r2SCAN+rVV10 predicts that Au₆Rb₃Se₅Tl [#157] has a field gradient Vzz (Rb) of 2.48 ×10²¹ V/m², a field gradient's asymmetry (Rb) of 0.70, a quadrupole coupling size (Rb) of 8.00 MHz, a highest NQR line (Rb) of 4.31 MHz, a field gradient Vzz (Tl) of -10.1 ×10²¹ V/m² and a field gradient's asymmetry (Tl) of 0.00.

r2SCAN+rVV10 predicts that A15 Nb₃Au(110) grown on C15 LuIr₂(110), coincidence cell 2 has a work of separation of 5.87 J/m², a shortest distance across of 2.54 Å and a contact potential of -0.566 eV.

r2SCAN+U gives Ba3YU2O9 [Cm] a hole mass (along b) of 7.7 m_e.

r2SCAN meta-GGA predicts that BiO₆PdSr₂ [#14] has a states at the Fermi level per eV per atom of its element (Sr 4d) of 0.014, a states at the Fermi level per eV per atom of its element (Bi 6s) of 0.19, a states at the Fermi level per eV per atom of its element (Bi 6p) of 0.025, a states at the Fermi level per eV per atom of its element (Pd 4d) of 0.47 and a states at the Fermi level per eV per atom of its element (O 2p) of 0.16.

r2SCAN meta-GGA gives Cs₂F₆NaTl [#225] a highest polar longitudinal frequency of 432 cm-1.

r2SCAN and r2SCAN+rVV10 gives KPrSe₄Si [#4] an electronic permittivity of 5.09, an ionic permittivity of 4.75, a refractive index of 2.26, a birefringence of 0.303, a reflectance below the gap of 0.149 and an electronic polarisability of 27.5 Å³ per formula unit.

r2SCAN meta-GGA gives BeSe₂Zn [#160] an elastic constant (C11) of 126 GPa, an elastic constant (C12) of 43.5 GPa, an elastic constant (C13) of 37.8 GPa, an elastic constant (C33) of 149 GPa, an elastic constant (C44) of 35.1 GPa and an elastic constant (C14) of -11.2 GPa.

r2SCAN+rVV10 predicts that AlCuTe₄Zn₂ [#82] has a calculated band gap of 1.57 eV.